Calculated properties

compound; space group; theory; field gradient Vzz (K) [×10²¹ V/m²]; field gradient's asymmetry (K); quadrupole coupling size (K) [MHz]; highest NQR line (K) [MHz]
monoclinic KNa3Au2As2; Pm; r²SCAN; -1.15; 0.68; 1.67; 0.898